Calculated properties

K₂NaIrH₆ in Fm3̄m | r²SCAN | highest nuclear quadrupole resonance frequency of hydrogen 0.068 MHz
Cs₂SrMnCl₆ in Fm3̄m | r²SCAN+U+rVV10 | highest nuclear quadrupole resonance frequency of chlorine 5.50 MHz
Ba₂YPtO₆ in Fm3̄m | r²SCAN | highest nuclear quadrupole resonance frequency of oxygen 1.82 MHz
SrCu₃Ru₄O₁₂ in Im3̄ | r²SCAN | highest nuclear quadrupole resonance frequency of oxygen 1.65 MHz